DFT results

Within r2SCAN+rVV10, Fm-3m ScSe(100) on Imma Zn2SnO4(001) [spinel (100)] is found to have a closest atomic contact across the interface of 1.88 Å and an interface dipole of -0.710 eV.
Within PBE0, lanthanum calcium oxyborate (Cm, monoclinic) is found to have a formation energy of -3.09 eV per atom.